Ge3As2P [C2/m, no. 12] by r2SCAN+rVV10 -> exfoliation energy 19.0 meV/Å²
In6Au4Rb [P-6m2, no. 187] by r²SCAN -> shear modulus 23.3 GPa, Young's modulus 62.4 GPa, Poisson ratio 0.34, density 9.99 g/cm³, hydrostatic bulk modulus 63.5 GPa, universal anisotropy index 0.08
CaSrSi(100) surface [Pnma, no. 62], Sr-terminated, with Ca beneath, from the bulk band edges by HSE06 -> surface ionization energy 2.34 eV
InScAg2Se4 [I-4, no. 82] by r2SCAN+rVV10 -> electron effective mass 0.33 electron masses
NbRu2Al [Fm-3m] by SCAN -> density of states within about 0.4 eV of the Fermi level 0.061 states/eV per atom
ZnY6Ge2S14 [P3, no. 143] by r²SCAN -> strongest infrared line 156 cm-1, strongest infrared line's intensity 1545 km/mol, total infrared intensity 11317 km/mol, highest polar longitudinal frequency 434 cm-1
Y8Ge3Se4S [R-3m, no. 166] by r²SCAN -> interband ε2 (0.5 eV) 6.6, interband ε2 (0.75 eV) 1.7, interband ε2 (1 eV) 3.2, interband ε2 (1.25 eV) 5.5, interband ε2 (1.5 eV) 7.2, interband ε2 (2 eV) 8.6
IrCr2 [Cmcm, no. 63], -1.5% biaxial strain parallel to (001) by r²SCAN -> longest distance from Cr to its first shell of neighbours 2.708 Å, strain normal to the (001) plane 1.592 %